Task: estimate the PBE result for the lithium aluminum boride LiAl2B6 [No. 191].
Answer: shear modulus μ 82 GPa and modulus of elasticity 207 GPa

Task: estimate the r²SCAN result for ZrTiCo2 [Fm-3m] (no spin).
Answer: shear modulus μ 18 GPa and modulus of elasticity 53 GPa

Q: What does r2SCAN+U give for the cobalt aluminum oxide Co4Al2O9 [No. 165]?
A: The shear modulus μ is 168 GPa and the modulus of elasticity is 416 GPa.

Task: estimate the PBE result for the praseodymium iron boride PrFe4B4 [No. 86].
Answer: shear modulus μ 123 GPa and modulus of elasticity 310 GPa

Task: estimate the r²SCAN result for the scandium iron silicide Sc2FeSi2 [No. 71].
Answer: shear modulus μ 78 GPa and modulus of elasticity 190 GPa

Q: What does r²SCAN give for the ytterbium beryllium arsenide YbBe2As2 [No. 164]?
A: The shear modulus μ is 52.6 GPa and the modulus of elasticity is 129 GPa.

Q: What does r²SCAN give for the gadolinium titanium molybdenum nitride GdTiMoN4 [No. 12]?
A: The shear modulus μ is 108 GPa and the modulus of elasticity is 276 GPa.

Task: estimate the r²SCAN result for the lutetium tantalum boride LuTa3B8 [No. 191].
Answer: shear modulus μ 226 GPa and modulus of elasticity 535 GPa